Computed values

r2SCAN predicts that Sc2Pd2Si3 (space group Cmcm) has a DOS at E_F of 0.48 per eV per atom.

HSE06 predicts that La2ZnPdO6 (space group R-3) has a calculated E_gap of 3.17 eV.

r²SCAN+U gives Ca2Ni3O8 (space group C2/m) a per-atom electron population of the occupied Ni(3d) states of 7.9, a VBM-referenced center of mass of the occupied Ni 3d partial DOS of -3.90 eV, a per-atom electron population of the occupied O(2p) states of 5.0 and a VBM-referenced center of mass of the occupied O 2p partial DOS of -2.77 eV.

r2SCAN predicts that ZrMoSi (space group Pmmn) has a mean Bader charge on zirconium atoms of 1.35 e, a mean Bader charge on molybdenum atoms of 0.04 e and a mean Bader charge on silicon atoms of -1.39 e.